DFT results

HSE06+D3(BJ) predicts that CGa$_{4}$Cl$_{6}$O [#160] has a cell volume V (hexagonal axes, Z = 3) of 906.2 Å³.
PBEsol predicts that orthorhombic BaSrZnSb₂ [Cmc2₁] has a volume of the conventional unit cell of 652.7 Å³ and a number of formula units Z of 4.
PBEsol gives Ru$_{3}$Ni [#47] a cell volume of 50.73 Å³ and a number of formula units Z of 1.
PBEsol predicts that face-centered cubic ruthenium has a conventional cell volume (4 atoms) of 53.52 Å³.
r2SCAN+rVV10 gives K2ZnMo2O8·2H2O [P-1] a unit cell volume (19 atoms) of 242.6 Å³ and a volume per atom of 12.77 Å³.
MACE-MPA-0 (machine-learned potential) predicts that LuScY2O6 [Cm] has a unit-cell volume of 287.2 Å³, a number of formula units Z of 2 and a volume per atom of 14.36 Å³.
PBEsol gives YMgAsO [#129] a unit cell volume of 143.6 Å³, a number of atoms in the cell of 8 and a volume per atom of 17.96 Å³.
r2SCAN predicts that KHgCd [#62] has a unit cell volume of 370.1 Å³, a number of atoms in the cell of 12 and a volume per atom of 30.84 Å³.
r2SCAN gives ZnBeO$_{2}$ [#122] a cell volume V (16 atoms) of 144.0 Å³.
r2SCAN predicts that NbMnH7 [C2/c] has a cell volume V of 329.0 Å³ and a number of formula units Z of 4.
r2SCAN+U+rVV10 predicts that MgMn$_{2}$I$_{6}$ [#12] has a unit-cell volume (Z = 2) of 614.9 Å³.
PET-OMat-S (machine-learned potential) gives C15 ScIr2 [Fd-3m] a cell volume of 406.3 Å³ and a number of formula units Z of 8.
PBE gives C15 TiCo$_{2}$ a cell volume V (24 atoms) of 295.8 Å³ and a volume per atom of 12.32 Å³.
r2SCAN+rVV10 predicts that BaYAuSe$_{3}$ [#12] has a cell volume V of 650.2 Å³ and a number of atoms in the cell of 24.
r2SCAN predicts that LaPdCd [P-62m] has a cell volume V (Z = 3) of 215.2 Å³ and a volume per atom of 23.91 Å³.
PBEsol gives Rh2Sn [Pnma] a unit cell volume of 185.8 Å³ and a number of formula units Z of 4.
PET-OMat-S (machine-learned potential) predicts that Rh2CdAu3Zn6 [I4mm] has a cell volume V (24 atoms) of 377.9 Å³.
r2SCAN gives Ca$_{5}$P$_{3}$H [#193] a conventional cell volume (18 atoms) of 385.9 Å³.
r2SCAN predicts that rock-salt GaN [Fm-3m] has a cell volume V of 75.65 Å³ and a number of atoms in the cell of 8.
r2SCAN predicts that La$_{4}$BiP$_{2}$Te [#10] has a unit-cell volume of 251.6 Å³ and a number of atoms in the cell of 8.
r2SCAN predicts that Rb$_{2}$CdZn$_{2}$Sn$_{2}$Sb$_{6}$ [#121] has a volume of the conventional unit cell of 1625 Å³ and a number of formula units Z of 4.
r2SCAN+rVV10 predicts that IrSF [#59] has a unit cell volume (6 atoms) of 90.60 Å³.
r2SCAN+rVV10 predicts that Li$_{7}$F [#166] has a cell volume (hexagonal axes, Z = 6) of 815.5 Å³ and a volume per atom of 16.99 Å³.
PBEsol predicts that Hg$_{2}$Mg$_{3}$Se$_{3}$Te$_{2}$ [#8] has a volume of the conventional unit cell of 594.9 Å³ and a number of formula units Z of 2.
PET-OMAD-S (machine-learned potential) predicts that Nb$_{3}$W$_{2}$ [#166] has a conventional cell volume (hexagonal axes) of 251.4 Å³ and a number of atoms in the cell of 15.
PET-OMat-S (machine-learned potential) gives W3Mo2N5 [Cm] a cell volume V of 205.9 Å³ and a number of formula units Z of 2.
LDA gives SrMgGe$_{4}$ [#191] a volume of the unit cell of 124.9 Å³, a number of formula units Z of 1 and a volume per atom of 20.81 Å³.
r2SCAN+D3(BJ) predicts that Sc$_{3}$PdGa$_{5}$ [#189] has a conventional cell volume (Z = 1) of 153.4 Å³.
PET-OMat-S (machine-learned potential) predicts that Hf$_{4}$CN$_{3}$ [#12] has a cell volume V of 190.3 Å³ and a number of atoms in the cell of 16.
r2SCAN+rVV10 gives CsKSiTeS$_{2}$ [#12] a unit cell volume of 795.1 Å³ and a number of formula units Z of 4.
PET-OMAD-S (machine-learned potential) predicts that BaPtCuGe$_{2}$ [#119] has a conventional cell volume (10 atoms) of 205.3 Å³ and a volume per atom of 20.53 Å³.
PBEsol predicts that SrHg$_{2}$ [#65] (remark: doubtful: the cell's symmetry or starting geometry may have kept it from a lower structure) has a unit-cell volume of 165.4 Å³, a number of formula units Z of 2 and a volume per atom of 27.57 Å³.